Calculations on HfTaTe4 [P2/m] with r²SCAN+rVV10 yield a Bader partial charge averaged over Hf sites of 1.72 e, a Bader partial charge averaged over Ta sites of 1.38 e and a Bader partial charge averaged over Te sites of -0.78 e.
With r²SCAN, we obtain for Ba2Pd6InB [R-3m] a Bader partial charge averaged over Ba sites of 1.26 e, a Bader partial charge averaged over Pd sites of -0.48 e, a Bader partial charge averaged over In sites of 0.25 e and a Bader partial charge averaged over B sites of 0.12 e.
Calculations on CsPb [I41/acd] with r²SCAN yield a Bader partial charge averaged over Cs sites of 0.67 e and a Bader partial charge averaged over Pb sites of -0.67 e.
With r²SCAN, we obtain for Ir2HfGa [I4/mmm] a Bader partial charge averaged over Ir sites of -1.19 e, a Bader partial charge averaged over Hf sites of 1.83 e and a Bader partial charge averaged over Ga sites of 0.55 e.
With r²SCAN, we obtain for AgCrS2 [R-3m] a Bader partial charge averaged over Ag sites of 0.35 e, a Bader partial charge averaged over Cr sites of 1.42 e and a Bader partial charge averaged over S sites of -0.88 e.
With r²SCAN, we obtain for HfNbV4 [F-43m] a Bader partial charge averaged over Hf sites of 1.06 e, a Bader partial charge averaged over Nb sites of 0.16 e and a Bader partial charge averaged over V sites of -0.30 e.
With r²SCAN, we obtain for NiZr4S8 [C2/m] a Bader partial charge averaged over Ni sites of 0.67 e, a Bader partial charge averaged over Zr sites of 2.09 e and a Bader partial charge averaged over S sites of -1.13 e.
Calculations on Ti6WZn5 [Cmmm] with r²SCAN yield a Bader partial charge averaged over Ti sites of 1.16 e, a Bader partial charge averaged over W sites of -1.73 e and a Bader partial charge averaged over Zn sites of -1.05 e.